Simulation summary

| Compound | Symmetry | Case | Method | Remark | Result | experiment |
|---|---|---|---|---|---|---|
| HfPtS3Se | Cm | - | HISS | - | computed E<sub>g</sub>^dir 2.304 eV | - |
| Mo<sub>3</sub>S<sub>4</sub> | R-3, no. 148 | (11-20) slab, S-terminated, with MoS beneath | r²SCAN | - | work function Φ 5.48 eV | - |
| ZrS<sub>3</sub> | Cmcm, no. 63 | interstitial H atom | r²SCAN+rVV10 with HSE06 band edges | further charges may be stable | (+/−) charge transition level above the VBM 1.04 eV; (+/−) charge transition level below the CBM 0.79 eV | - |
| a-HfSiAlON (23.2 at.% Hf, 7.4 at.% Si, 4.6 at.% Al, 58.3 at.% O and 6.5 at.% N) | - | - | r²SCAN+rVV10 | a learned potential made the glass | ρ 7.54 g/cc | - |
| K<sub>2</sub>PtIn<sub>2</sub>O<sub>6</sub> | C2/m, no. 12 | - | r²SCAN | - | convex hull distance ΔE<sub>hull</sub> 0.0 meV/atom; energy of cohesion 4.21 eV atom⁻¹; mass density 5.98 g/cc; spin-orbit-corrected formation energy per atom -1.565 eV atom⁻¹ | - |
| CaCu5-type ThNi<sub>5</sub> | - | (30-31) slab | r²SCAN | - | surface energy per unit area 2.15 J/m2 | - |
| CdInGaTe<sub>2</sub>Se<sub>2</sub> | C2, no. 5 | - | r²SCAN+rVV10 | - | average volume per atom 30.7 Å³ per atom | - |
| HfTiCu<sub>4</sub>Al<sub>2</sub> | P4/mmm, no. 123 | - | r²SCAN | - | Hf-site V<sub>zz</sub> -3.13 ×10²¹ V/m²; η of the EFG at Hf 0.00; size of the Hf NMR quadrupolar coupling C<sub>Q</sub> 255 MHz; highest ν<sub>NQR</sub>(Hf) 54.7 MHz; Ti-site V<sub>zz</sub> 0.69 ×10²¹ V/m²; η of the EFG at Ti 0.00 | - |
| Pd<sub>3</sub>S | Cmcm, no. 63 | - | r²SCAN | - | orientation-averaged linear CTE (100 K) 7.9 10⁻⁶/K; orientation-averaged linear CTE (200 K) 10.2 10⁻⁶/K; orientation-averaged linear CTE (300 K) 10.9 10⁻⁶/K; orientation-averaged linear CTE (400 K) 11.2 10⁻⁶/K; orientation-averaged linear CTE (500 K) 11.4 10⁻⁶/K; orientation-averaged linear CTE (700 K) 11.6 10⁻⁶/K | - |
| interface between AuAl<sub>2</sub> and AlGaSb<sub>2</sub> (001) | - | - | r²SCAN | - | interface energy 0.80 J/m2 | - |
| Ca<sub>4</sub>Ag<sub>3</sub>Sn | R-3m, no. 166 | (10-11) slab, Ag-terminated, with Ca, Ag, Ca and Sn beneath and, on the other side, Ca-terminated, with Ag, Ca and Sn beneath | r²SCAN | - | average surface energy 0.79 J/m2; average isotropic surface stress (positive = tensile) 0.3 N/m | - |
| monoclinic ZrO2 | P21/c | Ti on Zr's site next to a vacancy of Zr | HSE06 | some electrons of Ti_Zr–v_Zr(-5) may be the host's own; Ti_Zr–v_Zr(-5) may not be converged; Ti_Zr–v_Zr can rearrange into a lower defect | (4−/5−) charge transition level above the VBM 4.77 eV; (4−/5−) charge transition level below the CBM 0.43 eV | - |
| Tl2HgSiTe4 | I-42m | - | r²SCAN+rVV10 shifted to the HSE06 gap | - | computed absorption onset relative to the band gap 0.29 eV; photon energy at which the direct absorption coefficient reaches 10 μm⁻¹ 1.66 eV; linear absorption coefficient (direct transitions, 589 nm) 24 per μm; ideal PCE at 0.5 μm absorber thickness (direct transitions only) 22.2 % | - |
| Zr<sub>2</sub>Rh | I4/mmm, no. 139 | - | r²SCAN | - | average Bader volume of Zr 16.8 Å³; average Bader volume of Rh 23.1 Å³ | - |
| HoAs (100) (Fm-3m)/GaAs (100) (F-43m) junction | - | - | r²SCAN+rVV10 | this method failed a lab check: work of separation | work of separation W<sub>sep</sub> 1.22 J/m2 | - |
| pseudobrookite Sc<sub>2</sub>TiO<sub>5</sub> | - | for T = 600 K | r²SCAN | - | wavenumber below which vibrational modes carry 50% of the heat current 87 1/cm; wavenumber below which vibrational modes carry 90% of the heat current 319 1/cm | - |
| tetragonal Nd<sub>2</sub>MoO<sub>6</sub> | I4<sub>1</sub>/acd, no. 142 | - | HSE06 | - | optical dielectric constant 3.99; optical index n 2.00; linear birefringence 0.002; sub-bandgap reflectance 0.111; electronic polarisability 15.3 Å³ per formula unit | - |
| zinc blende Si<sub>0.5</sub>Ge<sub>0.5</sub> | - | pair made of an interstitial H atom and an interstitial O atom, ordered alloy structure | HSE06 | - | metastable (+/0) charge transition level above the VBM 0.88 eV; metastable (+/0) charge transition level below the CBM 0.21 eV; metastable (0/−) charge transition level above the VBM 0.46 eV; metastable (0/−) charge transition level below the CBM 0.63 eV | - |
| Al<sub>7</sub>C<sub>3</sub>N<sub>3</sub> | P6<sub>3</sub>mc, no. 186 | (0001) slab | BEEF-vdW, on RPBE's structures | - | E<sub>ads</sub>(Cl) from BEEF-vdW -0.96 eV | - |
| Y<sub>2</sub>Ni<sub>7</sub>Zn<sub>3</sub> | P2/m, no. 10 | - | r²SCAN | - | ⟨q<sub>Bader</sub>⟩(Y) 1.71 e; ⟨q<sub>Bader</sub>⟩(Ni) -0.46 e; ⟨q<sub>Bader</sub>⟩(Zn) -0.07 e | - |
| Ge<sub>8</sub>S<sub>3</sub>Se<sub>4</sub>Te | Pm, no. 6 | - | r²SCAN+rVV10 | - | computed widest band gap in the vicinity of the Fermi level 1.029 eV; computed E<sub>LUMO</sub> − E<sub>HOMO</sub> 1.029 eV | - |
| Au (100) (Fm-3m) deposited on InSb (100) (F-43m) | - | - | r²SCAN+rVV10 with HSE06 band edges | this method failed a lab check: a barrier's change between two metals on one substrate | electron barrier height 0.02 eV; hole barrier height 0.07 eV | Au on InSb: Schottky barrier for electrons = 0.17 eV, Schottky barrier for holes = 0 eV (interface Fermi level relative to valence-band maximum) |
| Gd<sub>3</sub>InO | P-4m2, no. 115 | - | r²SCAN | - | C<sub>33</sub> 141.1 GPa; C<sub>44</sub> 43.14 GPa; highest Γ-point phonon frequency of the simulation cell 369.3 1/cm; maximum local spin moment 7.116 μB; Poisson's ratio (Hill) 0.267; longitudinal sound speed in the polycrystalline material 4.001 km/s | - |
| WFeB | Pnma, no. 62 | dilute O substituting for B | r²SCAN | with a chemical potential of -0.95 eV for the replaced atom | solution energy relative to the elemental solute 0.60 eV | - |
| Ni (111) (Fm-3m)/Li<sub>3</sub>P (0001) (P6<sub>3</sub>/mmc) junction | - | - | r²SCAN+rVV10 | this method failed a lab check: work of separation | work of separation W<sub>sep</sub> 1.62 J/m2 | - |
| ScRhPd2 | P4/mmm | - | r²SCAN | - | wavenumber of the lowest-lying optical phonon at the Brillouin zone centre (negative if imaginary) 134.9 1/cm | - |
| Fe7Cr6 | R-3m | -1% biaxial strain in the (0001) plane | SevenNet-0 (machine-learned potential) | - | E(ε) − E(0) 2.580 meV/atom; half-trace of the in-plane stress tensor (compression negative) -3.772 GPa | - |
| BaYbSi4N7 | P63mc | at 300 K | r²SCAN | - | phonon thermal conductivity (κ<sub>ph</sub>) 12 W/m-K; isotopically pure κ<sub>ph</sub> 12 W/m-K; lattice thermal conductivity including grain-boundary scattering (100 nm grains) 5.4 W/m-K; thermal diffusivity of the lattice 5.5 mm²/s; C<sub>V</sub> 2.21 MJ/(m³ K); mode-heat-capacity-weighted average anharmonic linewidth as a percentage of frequency 0.68 | - |
| alpha-As | - | - | B3LYP | it relaxed far from the starting structure | computed smallest valence-to-conduction band separation at the same k-point 2.83 eV | As (black arsenic, Cmce): band gap = 0.3 eV (direct, bulk) |
| CsHf<sub>4</sub>Zr<sub>2</sub>N<sub>7</sub> | R-3m, no. 166 | - | r²SCAN | - | formation enthalpy -1.72 eV atom⁻¹ | - |
| CuInS<sub>2</sub> (110) (I-42d) covered by CaZrO<sub>3</sub> (001) (Pnma), fit 2 | - | - | r²SCAN+rVV10 with HSE06 band edges | - | valence band lineup (CaZrO<sub>3</sub> measured from CuInS<sub>2</sub>) -2.45 eV; conduction band lineup (CaZrO<sub>3</sub> measured from CuInS<sub>2</sub>) 1.99 eV | - |
| Cu<sub>2</sub>TiTe<sub>3</sub> | C2/m, no. 12 | positive charge carriers (holes) | r²SCAN + SOC | The undoped crystal's own electrons and holes change the coefficient by 10 μV/K or more up to 10²⁰ per cm³ at 300 K, up to 10²⁰ at 600 K and up to 10²⁰ at 900 K, and the second set's often at heavier doping and lower temperature too. Those values hang on the overlap, and on giving electrons and holes the same relaxation time. r2SCAN can close a real gap | maximum PF/τ at 900 K with a Seebeck coefficient of at least 100 μV/K in magnitude 18 ×10¹⁰ W/(m K² s) | - |